Computed values

Crystal & Space group & Functional & Remark & Result \\
\hline
In4CdS3 & P2/c & r²SCAN & - & volume of the unit cell 384.0 Å³; number of atoms in the cell 16; volume per atom 24.00 Å³ \\
Co-Ga compound Co7Ga & I4/mmm, No. 139 & r²SCAN & doubtful & volume of the unit cell 179.5 Å³; number of formula units Z 2; volume per atom 11.22 Å³ \\
TlY3N2 (thallium yttrium nitride) & P63/mmc, No. 194 & HSE & - & volume of the unit cell 226.1 Å³; number of formula units Z 2; volume per atom 18.84 Å³ \\
Y3Sc2InN6 (yttrium scandium indium nitride) & Pmm2, No. 25 & SCAN & - & volume of the unit cell 158.7 Å³; number of atoms in the cell 12; volume per atom 13.23 Å³ \\
C10H8N12O2Zn2 & C2/c, No. 15 & r²SCAN+rVV10 & - & volume of the unit cell (Z = 4) 1363 Å³ \\
ZrVS4 (zirconium vanadium sulfide) & P-3m1, No. 164 & PBE+D3(BJ) & - & volume of the unit cell (12 atoms) 227.9 Å³ \\
Rh-Cu-Ti compound Rh3CuTi4 & P4/mmm, No. 123 & rev-vdW-DF2 & - & volume of the unit cell (Z = 1) 116.7 Å³ \\
Ti2Zr2O & P4/mmm & OFR2 & - & volume of the unit cell (Z = 1) 81.94 Å³ \\
Ag4Se3 (silver selenide) & R-3m, No. 166 & PET-OMat-S (machine-learned potential) & - & volume of the unit cell (hexagonal axes, Z = 3) 450.2 Å³ \\
Rb7Mn2I11 (rubidium manganese iodide) & C2/c, No. 15 & r²SCAN+U & - & volume of the unit cell (Z = 8) 7811 Å³ \\
Ge3Si3N8 & C2 & PET-OMat-S (machine-learned potential) & - & volume of the unit cell 298.8 Å³; number of formula units Z 2 \\
SnZnSSe & R3m & LDA & - & volume of the unit cell (hexagonal axes, 12 atoms) 315.2 Å³; volume per atom 26.26 Å³ \\